First-principles data

CsCl-type RhZn
functional: MS2
volume of the conventional unit cell: 26.18 Å³
number of atoms in the cell: 2
volume per atom: 13.09 Å³

SrSeO$_{4}$ [I4$_{1}$/a]
functional: r2SCAN+D4
unit cell volume (24 atoms): 330.3 Å³

CdZnCl4 [P2/m]
functional: r2SCAN+rVV10
cell volume V: 295.0 Å³
number of atoms in the cell: 12
volume per atom: 24.58 Å³

Ta$_{2}$Cr$_{3}$Cu [R$\bar{3}$m]
functional: DFT-r2SCAN
cell volume V (hexagonal axes, 18 atoms): 242.8 Å³

Ho$_{2}$SeS$_{2}$ [C2/c]
functional: r2SCAN+rVV10
volume of the unit cell (Z = 4): 512.6 Å³

C14 FeBe$_{2}$ [P6$_{3}$/mmc]
functional: DFT-r2SCAN
unit-cell volume (Z = 4): 103.4 Å³

eulytite (Bi$_{4}$Si$_{3}$O$_{12}$)
functional: DFT-r2SCAN
volume of the conventional unit cell (Z = 4): 1097 Å³

Zn$_{2}$Hg$_{2}$SSe$_{3}$ [P$\bar{4}$2$_{1}$m]
functional: DFT-PBEsol
volume of the unit cell: 394.4 Å³
number of atoms in the cell: 16
volume per atom: 24.65 Å³

Cs$_{2}$PbBr$_{6}$ [Fm$\bar{3}$m]
functional: DFT-PBEsol
unit cell volume (36 atoms): 1285 Å³

Mo2GaC MAX phase [P63/mmc]
functional: DFT-PBE
volume of the conventional unit cell (Z = 2): 107.4 Å³

VO [Pmmn]
functional: r2SCAN+U
unit cell volume: 40.04 Å³
number of formula units Z: 2

TlBi [Pm-3m]
functional: r2SCAN+rVV10
conventional cell volume (Z = 1): 60.34 Å³

K$_{5}$Mn$_{2}$Tl$_{11}$ [Amm2]
functional: DFT-PBE
cell volume V: 1266 Å³
number of atoms in the cell: 36
volume per atom: 35.17 Å³

ZrSeF$_{2}$ [P2/m]
functional: r2SCAN+rVV10
conventional cell volume (32 atoms): 551.0 Å³

MoAl$_{2}$ [Fm$\bar{3}$m]
functional: EAM (force field)
unit cell volume (12 atoms): 254.4 Å³

MnGaAl$_{3}$ [Imma]
functional: DFT-r2SCAN
unit-cell volume (20 atoms): 315.0 Å³
volume per atom: 15.75 Å³

CsDyZnTe3 [Cmcm]
functional: rVV10
cell volume V (Z = 4): 874.1 Å³

SrCd2As2 [P-3m1]
functional: SevenNet-l3i5 (machine-learned potential)
unit cell volume (5 atoms): 133.1 Å³

TiSnO$_{4}$ [I4$_{1}$md]
functional: DFT-r2SCAN
unit-cell volume: 270.5 Å³
number of atoms in the cell: 24

Ti$_{3}$CoBi [P2$_{1}$/m]
functional: SG4
volume of the unit cell (10 atoms): 173.7 Å³

Zr2Sn2S5Se3 [P3m1]
functional: r2SCAN+D3(BJ)
cell volume V: 286.9 Å³
number of formula units Z: 1

Nb$_{4}$P$_{2}$O [P$\bar{6}$m2]
functional: DFT-PBEsol
unit cell volume: 107.3 Å³
number of formula units Z: 1
volume per atom: 15.33 Å³

cubic Laves phase PrPt$_{2}$
functional: optB86b-vdW
volume of the conventional unit cell (Z = 8): 470.6 Å³
volume per atom: 19.61 Å³

TaNbW$_{6}$ [Pmmm]
functional: DFT-r2SCAN
cell volume V: 130.6 Å³
number of formula units Z: 1
volume per atom: 16.33 Å³

Na$_{2}$BaS$_{2}$ [I4/mmm]
functional: DFT-HSE06
volume of the conventional unit cell (10 atoms): 246.6 Å³

TiTa$_{2}$W$_{2}$B$_{4}$C$_{3}$ [P$\bar{6}$m2]
functional: DFT-r2SCAN
volume of the conventional unit cell: 117.4 Å³
number of atoms in the cell: 12

Rb$_{2}$AgVS$_{4}$ [Fddd]
functional: rVV10
cell volume V (64 atoms): 1781 Å³

PbZnOTe [P6$_{3}$mc]
functional: DFT-r2SCAN
unit cell volume (8 atoms): 186.6 Å³
volume per atom: 23.33 Å³

TlSbO$_{2}$ [P4mm]
functional: MACE-MPA-0+D3(BJ) (machine-learned potential)
unit cell volume (Z = 1): 78.97 Å³

Cu$_{2}$Si [P$\bar{6}$2m]
functional: DFT-r2SCAN
unit cell volume (9 atoms): 108.2 Å³
volume per atom: 12.02 Å³

YScIrZn [F$\bar{4}$3m]
functional: MACE-MPA-0 (machine-learned potential)
unit cell volume (Z = 4): 311.8 Å³
volume per atom: 19.49 Å³

GdV$_{3}$O$_{9}$ [P2$_{1}$/m]
functional: r2SCAN+rVV10
cell volume (26 atoms): 279.8 Å³